| compound | symmetry | theory | result |
|---|---|---|---|
| rutile-type ruthenium dioxide | - | HISS | conventional cell volume (6 atoms) 60.92 Å³ |
| Gd₃I₃Mn | P2₁/m, monoclinic | r²SCAN+rVV10 | unit-cell volume (14 atoms) 456.1 Å³ |
| B₄Mg₃O | R3̄m, rhombohedral | DFT-r2SCAN | unit-cell volume (hexagonal axes, Z = 6) 457.4 Å³ |
| CoRh | P6̄m2, hexagonal | DFT-r2SCAN | unit-cell volume 25.18 Å³; number of formula units Z 1 |
| CdHgMgO₄Sn | Cm, monoclinic | DFT-r2SCAN | cell volume 238.5 Å³; number of atoms in the cell 16; volume per atom 14.90 Å³ |
| La₃Mn₂O₇ | I4/mmm, tetragonal | CHGNet 0.3.0 (machine-learned potential) | volume of the conventional unit cell (24 atoms) 329.6 Å³; volume per atom 13.73 Å³ |
| F₃KOV | Pnma, orthorhombic | r²SCAN+U | cell volume V 710.4 Å³; number of atoms in the cell 48; volume per atom 14.80 Å³ |
| K2MgBr4 | Pbam | r²SCAN+rVV10 | unit cell volume 432.9 Å³; number of atoms in the cell 14; volume per atom 30.92 Å³ |